Computed values

* cubic KMgF3(110)/orthorhombic ScAlN2(110) [wurtzite (10-10)] heterojunction: r²SCAN+rVV10 with HSE06 band edges ΔEv (film relative to the substrate) -5.70 eV, ΔEc (film relative to the substrate) -0.108 eV